Calculated properties

crystal; symmetry; functional; conduction-band effective mass [m_e]
berndtite (SnS2); P-3m1; LDA; 0.32